Computed values

1. CdAlSbTe (space group R3m): HSE06+D3 volume of the unit cell (hexagonal axes, 12 atoms) 365.5 Å³
2. BiIn2 (space group I4/mmm): r2SCAN+rVV10 volume of the unit cell (6 atoms) 168.2 Å³